Simulation summary

Within r2SCAN, with a core hole, ZrTaN2 (space group P6_3/mmc, #194) (element: Zr) is found to have an average Zr 3d5/2 core-electron binding energy (CEBE) in the core-hole approach of 179.53 eV and a maximum Zr 3d5/2 BE difference between sites of 0.00 eV.